Simulation summary

amorphous SiO2/largely crystalline HfO2 with an oxide layer of 50% Dy and 50% Y | r2SCAN meta-GGA (remark: a learned potential made the glass) | change in threshold voltage: -0.301 V | added stack thickness Δt: 2.573 Å | excess energy per cation over the crystalline oxide: -0.036 eV
calcium tungsten oxide Ca3WO6 (P2_1/c, no. 14), electron transport | r2SCAN+SOC | Seebeck coefficient at 600 K and a carrier concentration of 1e+18 cm⁻³: -696 μV/K | Seebeck coefficient at 600 K and a carrier concentration of 1e+19 cm⁻³: -498 μV/K | Seebeck coefficient at 600 K and a carrier concentration of 1e+20 cm⁻³: -307 μV/K | Seebeck coefficient at 600 K and a carrier concentration of 1e+21 cm⁻³: -148 μV/K
intermetallic AgCu6(110) surface (Immm, no. 71), 8.4 Å thick | DFT (PBEsol) | specific surface energy: 1.47 J m⁻²
intermetallic RhPtZnIn (Pmmm, no. 47) | r2SCAN meta-GGA | calculated Eg (with SOC): 0.00 eV
strontium calcium platinum oxide Sr2CaPtO6 (P2_1/c, no. 14) | r2SCAN meta-GGA | ħω_p: 1.27 eV | rms electron group velocity at EF: 1.51 ×10⁵ m/s | ρ·λ: 50.3 ×10⁻¹⁶ Ω m² | minimum plasma frequency: 1.23 eV | largest principal plasma frequency: 1.29 eV | resistivity × MFP along the best axis: 49.1 ×10⁻¹⁶ Ω m²
Si3GeN4O2 (P1) | SevenNet-0 (machine-learned potential) | ΔE_mix vs. Cmc21 Si2N2O and Cmc21 Ge2N2O: 1.725 meV per atom
In3PSb2 (P3m1, no. 156) | r2SCAN meta-GGA (remark: metallic, and in good metals electrons carry most of the heat; the lattice part leaves out scattering by electrons, so may be too high) | lowest ω_opt(Γ) (< 0 if imaginary): 32.11 1/cm | orientation-averaged phonon thermal conductivity at 300 K: 10.53 W/m-K | lattice thermal conductivity perpendicular to the c axis at 300 K: 10.76 W/m-K | lattice thermal conductivity κL along c at 300 K: 10.09 W/m-K | Tr(κL)/3 at 300 K with zero isotopic mass variance: 10.59 W/m-K
vanadium sulfide V3S4 (P6_3/m, no. 176) | HSE06 hybrid DFT | electron effective mass m*: 2.80 m0
Al3BN2P2 (P-4m2), +2.4% biaxial strain in the (001) plane, other dimensions held | optB88-vdW | calculated energy band gap: 0.68 eV
Rb2Ir3NbO12 (C2), 193Ir Mössbauer spectrum | r2SCAN meta-GGA | site-averaged isomer shift δIS (rel. to Ir metal): 0.47 mm/s
lithium manganese protactinium oxide Li8Mn2Pa2O11 (P1, no. 1) | r2SCAN+U | Weiss constant θ: -9.3 K
Ga5P3As2 (C2), -1% biaxial strain in the (010) plane | CHGNet 0.3.0 (machine-learned potential) | V/N: 21.7 Å³/atom
thulium magnesium selenide Tm2MgSe4 (Fd-3m, no. 227) | r2SCAN meta-GGA | per-axis u_rms of Mg at T = 0 K: 5.9 pm | per-axis u_rms of Mg at T = 300 K: 10.9 pm | per-axis u_rms of Se at T = 0 K: 4.3 pm | per-axis u_rms of Se at T = 300 K: 9.8 pm | per-axis u_rms of Tm at T = 0 K: 3.6 pm | per-axis u_rms of Tm at T = 300 K: 10.0 pm
K3Ce2ThSe6 (C2/m) | r2SCAN+rVV10 | net spin moment: 0.00 μB per atom
ZnAlPSe (Pmn2_1, no. 31) | DD-RSH-CAM with spin-orbit coupling | calculated energy band gap: 3.09 eV
Sr2GaO3Cl (P4/nmm, no. 129) | r2SCAN meta-GGA | shear modulus of elasticity: 46.8 GPa | Young's modulus (Y): 115 GPa | Poisson's ratio: 0.23 | D_calc: 4.98 g/cm^3 | bulk modulus: 61.9 GPa | elastic anisotropy (universal index): 1.3